First-principles data

Crystal & Space group & System & lab value & Functional & Result \\
\hline
AsCaLiO$_4$ & I-4 & - & - & DFT-r2SCAN & total magnetic moment per atom 0.00 μ_B/atom \\
Cl$_3$O$_4$Y & I-4m2 & - & - & r²SCANh & heat of formation -1.25 eV atom⁻¹ \\
half-Heusler GeNiTi & F-43m & - & GeNiTi (NiTiSi type, Pnma): density = 7.11 g/cm³ (293 K, X-ray density, X-ray diffraction) & DFT-r2SCAN & ρ 6.71 g/cm^3; ΔE vs. competing phases -140 meV atom⁻¹; atomisation energy per atom 5.15 eV atom⁻¹ \\
O$_7$PbTh$_3$ & P2$_1$/m & - & - & DD-r²SCANH with spin-orbit coupling & difference between the lowest direct and fundamental band gaps (E$_{dir}$ − E$_g$) in DD-r2SCANH 0.29 eV \\
BiCo$_4$Cu$_3$O$_{12}$ & Im-3 & - & - & DFT-r2SCAN & cell volume per atom 9.0 Å³/atom \\
B$_2$FeNi & Pmc2$_1$ & sheared by +0.75% between the [001] and [010] axes & - & DFT-PBEsol & E(ε) − E(0) 0.209 meV atom⁻¹; shear stress component 1.173 GPa \\
ordered Mg$_{0.5}$Cd$_{0.5}$Se & P-4m2 & - & - & LAK & calculated E$_g$ (direct) 2.266 eV \\
GaB2N2P & I-4m2 & - & - & DFT-PBEsol & stiffness matrix element C13 135.2 GPa; stiffness matrix element C33 415.0 GPa; stiffness matrix element C44 195.9 GPa; Poisson's ratio (Voigt–Reuss–Hill average) 0.194; empirical-model Hv 24.74 GPa; longitudinal wave speed c$_L$ in a polycrystal 9.956 km s⁻¹ \\